| Crystal | Space group | Case | Functional | Remark | Result |
|---|---|---|---|---|---|
| tetragonal Mo₄UNa₄O₁₆ | I4₁/a | - | r²SCAN+U | - | elastic stiffness C11 75.5 GPa; elastic stiffness C12 29.6 GPa; elastic stiffness C13 36.1 GPa; elastic stiffness C33 70.1 GPa; elastic stiffness C44 20.8 GPa; elastic stiffness C66 18.9 GPa |
| amorphous Sb58Se22Te20 | - | - | r²SCAN with HSE06's shift | a learned potential made the glass | n(1550 nm) 5.105 |
| hexagonal SnRh₃CaGe | P6̄m2 | - | r2SCAN | - | total DOS at the Fermi energy calculated with SOC 0.40 per eV per atom |
| tetragonal AgFeZr₄ | P4/mcc | - | r2SCAN | metallic, and in good metals electrons carry most of the heat | B/G 4.50; longitudinal speed of sound 4.24 km/s; sound velocity vT (shear mode) 1.75 km/s; average sound speed v_avg 1.98 km/s; θD 217 K; κL,min 0.58 W/m·K |
| glassy Hf–Nb–O (20.5 at.% Hf, 11 at.% Nb and 68.5 at.% O) | - | - | r²SCAN+rVV10 | a learned potential made the glass | mean Born effective charge (BEC) on hafnium atoms 5.25 e; mean Born effective charge (BEC) on niobium atoms 5.90 e; mean Born effective charge (BEC) on oxygen atoms -2.52 e |
| TlMo2O2Cl7 | P-1 | - | r²SCAN+U+rVV10 | - | elastic stiffness C44 13.0 GPa; elastic stiffness C55 11.2 GPa; elastic stiffness C66 5.9 GPa; elastic stiffness C14 -3.1 GPa; elastic stiffness C15 0.7 GPa; elastic stiffness C16 0.6 GPa |
| monoclinic YClBr₂ | C2/m | +2.25% biaxial strain in the (001) plane | r²SCAN+D3(BJ) | - | minimum optical phonon frequency ω_min at the Γ point (imaginary modes negative) 39.39 cm⁻¹ |
| NiPt | P2/m | - | r2SCAN | - | N_3d(EF) of Ni in states/(eV·Ni atom) 0.51; N_5d(EF) of Pt in states/(eV·Pt atom) 0.49 |
| MnGe2O6 | P42/mnm | at 300 K | r²SCAN+U | - | frequency below which phonons contribute 50% of κL in 100 nm grains 161 cm⁻¹; frequency below which phonons contribute 90% of κL in 100 nm grains 319 cm⁻¹ |
| tetragonal V₂ZnNa₂O₇(001) surface | P4̄2₁m | terminated by 2 Na over 2 O | r2SCAN | - | offset of the empty surface band minimum below the bulk CBM 0.12 eV; half the trace of the surface stress tensor (tensile positive) -0.6 N/m |
| orthorhombic Ag₂PdCa₃ | Cmmm | - | r2SCAN | - | small-sphere absorption in water over the 400–700 nm range 47 μm²/μm³; small-sphere absorption in water over the 700–1350 nm range 5.0 μm²/μm³ |
| rhombohedral ordered MgSe₀.₅S₀.₅ | R3̄m | magnesium interstitial (Mgᵢ), in the growth that favours it most | r²SCAN with HSE06 band edges | further charges may be stable | formation energy E_f of the defect with charge +2 for a Fermi level at the top of the valence band -1.11 eV; formation energy E_f of the defect with charge +1 for a Fermi level at the top of the valence band 1.59 eV |